PET-OMat-S (machine-learned potential) gives SnSi5Ge6 (Pmm2) a unit cell volume of 276.9 Å³ and a number of formula units Z of 1.

r2SCAN+rVV10 predicts that RbCu2I3 (Pnma, no. 62) has a volume of the unit cell of 789.4 Å³ and a number of formula units Z of 4.